Computed values

DFT-HSE06 predicts that Sn2Ge2STe3 [P-1] has a unit cell volume of 220.8 Å³ and a number of formula units Z of 1.
DFT-r2SCAN gives B5Al3N8 [P3m1] a unit cell volume of 121.7 Å³, a number of atoms in the cell of 16 and a volume per atom of 7.609 Å³.
MACE-MPA-0 (machine-learned potential) predicts that indium monosulfide [Pnma] has a unit cell volume (8 atoms) of 190.9 Å³.
DFT (LDA) gives NiWMoAl [F-43m] a unit cell volume of 220.1 Å³ and a number of formula units Z of 4.